At the DFT-r2SCAN level, intermetallic Mg4Ga (Imma) shows an energy above the hull (EAH) of 109 meV per atom, a cohesive energy (E_coh) of 1.93 eV/atom, a DOS at E_F of 0.34 per eV per atom, a γ_bare of 4.05 mJ/(mol K²) and a density ρ of 2.67 g/cc. At the DFT-r2SCAN level, intermetallic Sc3Zn7Al2 (R-3m) shows an energy above the hull (EAH) of 53 meV per atom, a cohesive energy (E_coh) of 2.80 eV/atom, a DOS at E_F of 0.62 per eV per atom, a γ_bare of 17.5 mJ/(mol K²) and a density ρ of 5.47 g/cc. According to DFT-r2SCAN, Ca2Pt4Si3Sb (P-4m2) has an energy above the hull (EAH) of 87 meV per atom, a cohesive energy (E_coh) of 5.24 eV/atom, a DOS at E_F of 0.39 per eV per atom, a γ_bare of 9.2 mJ/(mol K²), a density ρ of 9.47 g/cc and a DFT+SOC formation energy of -0.878 eV/atom. At the DFT-r2SCAN level, rhodium telluride (Rh2Te3) (R-3c) shows an energy above the hull (EAH) of 11 meV per atom, a cohesive energy (E_coh) of 3.97 eV/atom, a DOS at E_F of 0.30 per eV per atom, a γ_bare of 3.55 mJ/(mol K²), a density ρ of 8.43 g/cc and a DFT+SOC formation energy of -0.422 eV/atom. According to DFT-r2SCAN, Ni2MnGe (Cmcm) has an energy above the hull (EAH) of 45 meV per atom, a cohesive energy (E_coh) of 4.37 eV/atom, a DOS at E_F of 0.30 per eV per atom, a γ_bare of 2.84 mJ/(mol K²) and a density ρ of 8.05 g/cc. At the DFT-r2SCAN level, Pt2Cu3Zn (Cmmm) shows an energy above the hull (EAH) of 41 meV per atom, a cohesive energy (E_coh) of 4.36 eV/atom, a DOS at E_F of 0.30 per eV per atom, a γ_bare of 4.26 mJ/(mol K²), a density ρ of 13.64 g/cc and a DFT+SOC formation energy of -0.260 eV/atom. At the DFT-r2SCAN level, Sc2ZrCo (Cmcm) shows an energy above the hull (EAH) of 52 meV per atom, a cohesive energy (E_coh) of 4.74 eV/atom, a DOS at E_F of 0.81 per eV per atom, a γ_bare of 7.64 mJ/(mol K²) and a density ρ of 4.95 g/cc. According to DFT-r2SCAN, cobalt rhodium arsenide (CoRhAs6) (C2/m) has an energy above the hull (EAH) of 9 meV per atom, a cohesive energy (E_coh) of 3.80 eV/atom, a DOS at E_F of 0.005 per eV per atom, a γ_bare of 0.088 mJ/(mol K²) and a density ρ of 6.96 g/cc. According to DFT-r2SCAN, intermetallic Ta4Nb4W (I4/mmm) has an energy above the hull (EAH) of 3 meV per atom, a cohesive energy (E_coh) of 7.31 eV/atom, a DOS at E_F of 1.13 per eV per atom, a γ_bare of 24.03 mJ/(mol K²), a density ρ of 13.3 g/cc and a DFT+SOC formation energy of -0.028 eV/atom. At the DFT-r2SCAN level, intermetallic Sr5Al9 (R-3m) shows an energy above the hull (EAH) of 0.0 meV per atom, a cohesive energy (E_coh) of 3.25 eV/atom, a DOS at E_F of 0.41 per eV per atom, a γ_bare of 13.7 mJ/(mol K²) and a density ρ of 3.20 g/cc. According to DFT-r2SCAN, intermetallic BaPt2Zn2 (I4/mmm) has an energy above the hull (EAH) of 27 meV per atom, a cohesive energy (E_coh) of 3.97 eV/atom, a DOS at E_F of 0.34 per eV per atom, a γ_bare of 4.00 mJ/(mol K²), a density ρ of 10.46 g/cc and a DFT+SOC formation energy of -0.668 eV/atom. Experiment gives Ti2InN (P63/mmc) a density of 6.54 g/cm³ (hexagonal, X-ray density). At the DFT-r2SCAN level, Ti2InN MAX phase shows an energy above the hull (EAH) of 0.0 meV per atom, a cohesive energy (E_coh) of 5.35 eV/atom, a DOS at E_F of 0.54 per eV per atom, a γ_bare of 5.12 mJ/(mol K²) and a density ρ of 6.52 g/cc.